{"compound": "Pd2AuF8", "space_group": "C2/m, No. 12", "method": "r²SCAN and HSE06", "high-frequency dielectric constant": 4.52, "vibrational part of the static dielectric constant": 2.21, "refractive index n": 2.13, "birefringence Δn": 0.242, "sub-gap reflectivity R": 0.130, "clamped-ion polarisability [Å³ per formula unit]": 20.3}
{"compound": "TiPt5Si(130) surface", "space_group": "Cmcm, No. 63", "method": "RPBE", "remark": "on (130), nearest to Pt and Ti", "dissociative adsorption barrier of gas-phase CO2 (RPBE) [eV]": 0.12}
{"compound": "BiSnSbO6", "space_group": "P-31c, No. 163", "system": "Mn at the Sn position (Mn(Sn))", "method": "r²SCAN with HSE06 band edges", "remark": "further charges may be stable", "unpaired-spin count for q = 0": 3, "unpaired-spin count for q = -1": 4, "unpaired-spin count for q = -2": 5}
{"compound": "Sn3W2O9(100) surface", "space_group": "P2_13, No. 198", "method": "r²SCAN", "surface ionization energy [eV]": 6.00}
{"compound": "Hf4Fe7Si6", "space_group": "Im-3m, No. 229", "method": "r²SCAN", "total spin magnetization with SOC [μB per formula unit]": 5.35}
{"compound": "C15H13BrN2", "space_group": "P-1, No. 2", "method": "r²SCAN+rVV10", "bromine 4p occupation number per atom": 5.0, "DOS-weighted average of E − E_VBM over occupied Br 4p states [eV]": -2.54}
{"compound": "Au2ZrTe3", "space_group": "C2/m, No. 12", "method": "r²SCAN+rVV10", "B0 [GPa]": 48}
{"compound": "Y2NiRh", "space_group": "Amm2, No. 38", "method": "r²SCAN", "electronic density of states at the Fermi level N(EF) [per eV per atom]": 0.54}
{"compound": "VMnCoIr", "space_group": "Pmmm", "method": "r²SCAN", "B0 [GPa]": 218}
{"compound": "C14H20N2S2", "space_group": "P2_1/c, No. 14", "method": "r²SCAN+SOC", "valence-band spin splitting Δv [meV]": 0.00, "valence-band spin-splitting coefficient α [eV Å]": 0.00, "CB spin splitting [meV]": 0.00, "k-linear conduction-band spin-splitting coefficient [eV Å]": 0.00}
{"compound": "PbNb2O6", "space_group": "C2/m, No. 12", "method": "WC", "hole effective mass (harmonic mean over directions) [m0]": 0.735}
{"compound": "CaLa2FeO6", "space_group": "C2/m, No. 12", "method": "r²SCAN+U", "bandgap pressure coefficient αP [meV/GPa]": -15.6, "calculated dE_g/d ln V [eV]": 2.01, "calculated slope of the minimum direct gap vs. ln(V/V0) [eV]": 1.38, "logarithmic volume derivative of the magnetic moment": 0.22, "B [GPa]": 129}
{"compound": "CeCdV2O8", "space_group": "I-4m2, No. 119", "method": "r²SCAN", "mean atomic volume [Å3/atom]": 13.5}
{"compound": "La8CoSn2", "space_group": "C2/m, No. 12", "method": "r²SCAN", "Co spin moment magnitude (with SOC) [μ_B]": 0.43}
{"compound": "Ca2ZrIr4Ge3", "space_group": "P-4m2", "method": "r²SCAN", "stiffness coefficient c11 [GPa]": 196, "stiffness coefficient c12 [GPa]": 114, "stiffness coefficient c13 [GPa]": 105, "stiffness coefficient c33 [GPa]": 237, "stiffness coefficient c44 [GPa]": 47.6, "stiffness coefficient c66 [GPa]": 83.2}
{"compound": "Y3GaO6", "space_group": "Cmc2_1, No. 36", "method": "r²SCAN", "oxygen 2p occupation number per atom": 4.9, "DOS-weighted average of E − E_VBM over occupied O 2p states [eV]": -1.72}
{"compound": "MgHg3Te4", "space_group": "I-42m", "method": "r²SCAN+rVV10", "Δa/a (%) per 1% ΔV/V": 0.34, "linear strain along c (%) per 1% increase in volume": 0.33}
{"compound": "ScAgSe2", "space_group": "C2/m, No. 12", "system": "lattice fixed to that of ScAgS2", "method": "GGA-PBEsol", "density of states within about 0.2 eV of the Fermi energy [states/eV per atom]": 0.033}
{"compound": "ZrCoZn4", "space_group": "Pmma", "method": "r²SCAN", "magnitude of the Co quadrupole coupling constant [MHz]": 46.6, "max. NQR freq. (Co) [MHz]": 9.99}
{"compound": "Ge7SiO16", "space_group": "Cmmm", "system": "temperature: 300", "method": "r²SCAN", "lattice thermal conductivity along the c axis at room temperature (BTE, r2SCAN) [W/(m K)]": 50.96}
{"compound": "Sr2SnBiP", "space_group": "P2_1/m, No. 11", "method": "r²SCAN+rVV10", "EFG Vzz (Sn) [×10²¹ V/m²]": -12.8, "electric field gradient asymmetry η at the tin nucleus": 0.15, "EFG Vzz (Bi) [×10²¹ V/m²]": -76.0, "electric field gradient asymmetry η at the bismuth nucleus": 0.14, "magnitude of the Bi quadrupole coupling constant [MHz]": 775, "max. NQR freq. (Bi) [MHz]": 129}
{"compound": "Mg5ZnO6", "space_group": "P4/mmm, No. 123", "system": "at 1.5 gigapascals", "method": "GGA-PBEsol", "calculated energy band gap [eV]": 2.80}
{"compound": "Zr3Ti3Ge2As", "space_group": "P-62m, No. 189", "system": "(0001) in-plane biaxial strain of +2%", "method": "GGA-PBEsol", "lowest zone-center optical phonon frequency (negative if imaginary) [1/cm]": 133.9}
{"compound": "CdZn7Se8", "space_group": "F-43m", "method": "r²SCAN", "static dielectric constant": 9.6}
{"compound": "Cd7SSe5Te", "space_group": "R3m, No. 160", "method": "PET-OMat-S (machine-learned potential)", "mean atomic volume [Å3/atom]": 24.0}
{"compound": "Fr2SeCl4", "space_group": "I4/mmm", "method": "r²SCAN+rVV10", "electron effective mass in the ab plane [m0]": 0.73}
{"compound": "Rh4Pt6NiRu", "space_group": "P-1, No. 2", "method": "GGA-PBEsol", "density ρ [g cm⁻³]": 17.17, "average nearest-neighbour interatomic distance [angstrom]": 2.637, "a-axis lattice constant [angstrom]": 4.685, "lattice parameter b [angstrom]": 5.396, "length of lattice vector c [angstrom]": 7.189, "mean Pt-site bond distance (CN = 12) [angstrom]": 2.735}
{"compound": "ordered Hf0.5Zr0.5PdCuGa", "space_group": "P-4m2, No. 115", "method": "r²SCAN", "electric field gradient asymmetry η at the palladium nucleus": 0.99, "magnitude of the Pd quadrupole coupling constant [MHz]": 8.46, "max. NQR freq. (Pd) [MHz]": 2.24, "EFG Vzz (Cu) [×10²¹ V/m²]": -0.47, "electric field gradient asymmetry η at the copper nucleus": 0.57, "magnitude of the Cu quadrupole coupling constant [MHz]": 2.49}
{"compound": "Rh2O3", "space_group": "R-3c, No. 167", "system": "at a temperature of 600 K", "method": "r²SCAN", "50% quantile of the κL-weighted phonon frequency distribution for a 100 nm grain size [1/cm]": 135, "90% quantile of the κL-weighted phonon frequency distribution for a 100 nm grain size [1/cm]": 245}
{"compound": "ordered Mg0.5Hg0.5Se", "space_group": "Cm, No. 8", "system": "at a temperature of 300 K", "method": "r²SCAN+rVV10", "κ-weighted median phonon group velocity for transport along the least conductive direction [km/s]": 1.1, "median lifetime of phonons carrying heat along the worst-conducting direction [ps]": 13}
{"compound": "K2Hg2NiBr8", "space_group": "P-1", "method": "r²SCAN+U+rVV10", "magnetic transition temperature from mean-field theory (MFT) [K]": 21, "Curie–Weiss temperature [K]": -21}
{"compound": "NiScF6", "space_group": "R-3, No. 148", "method": "r²SCAN+U", "stiffness coefficient c15 [GPa]": 5.7}